DFT results

Calculations on Y6PtI10 (P-1) with r2SCAN with spin–orbit coupling yield a SOC-corrected r2SCAN band gap of 0.74 eV.

With r2SCAN with spin–orbit coupling, we obtain for C15H12ClNO5 (P-1) a SOC-corrected r2SCAN band gap of 2.57 eV.

Calculations on CaC4O4 (I4_1/amd) with r2SCAN with spin–orbit coupling yield a SOC-corrected r2SCAN band gap of 4.29 eV.

Calculations on K2PtS15 (Cc) with r2SCAN with spin–orbit coupling yield a SOC-corrected r2SCAN band gap of 2.00 eV.

With r2SCAN with spin–orbit coupling, we obtain for C10H22Br2N4O2 (P-1) a SOC-corrected r2SCAN band gap of 4.66 eV.

With r2SCAN with spin–orbit coupling, we obtain for C4H14N16O2 (P-1) a SOC-corrected r2SCAN band gap of 3.58 eV.

With r2SCAN with spin–orbit coupling, we obtain for C3H6F3O3SSe2 (P-1) a SOC-corrected r2SCAN band gap of 1.51 eV.

Calculations on RbAgCdBr4 (P2_1/m) with r2SCAN with spin–orbit coupling yield a SOC-corrected r2SCAN band gap of 2.77 eV.

With r2SCAN with spin–orbit coupling, we obtain for Fr2HfTe3O12 (R-3m) a SOC-corrected r2SCAN band gap of 2.29 eV.

Calculations on In2SiF6 (P-3m1) with r2SCAN with spin–orbit coupling yield a SOC-corrected r2SCAN band gap of 4.20 eV.

Calculations on KAuI6 (P-1) with r2SCAN with spin–orbit coupling yield a SOC-corrected r2SCAN band gap of 0.74 eV.

With r2SCAN with spin–orbit coupling, we obtain for ordered NbSI0.5Br0.5 (Imm2) a SOC-corrected r2SCAN band gap of 0.34 eV.

With r2SCAN with spin–orbit coupling, we obtain for PdF4 (P2/c) a SOC-corrected r2SCAN band gap of 1.35 eV.

Calculations on C14H26N2O12Zn (P-1) with r2SCAN with spin–orbit coupling yield a SOC-corrected r2SCAN band gap of 2.88 eV.

With r2SCAN with spin–orbit coupling, we obtain for Pd(PO4)(OH) (P-1) a SOC-corrected r2SCAN band gap of 1.23 eV.

With r2SCAN with spin–orbit coupling, we obtain for Mg2AuGaSe4 (I-42m) a SOC-corrected r2SCAN band gap of 1.33 eV.

With r2SCAN with spin–orbit coupling, we obtain for Bi2O2S (P-3m1) a SOC-corrected r2SCAN band gap of 1.46 eV.

Calculations on V2O4(SO4) (Pnma) with r2SCAN with spin–orbit coupling yield a SOC-corrected r2SCAN band gap of 1.38 eV.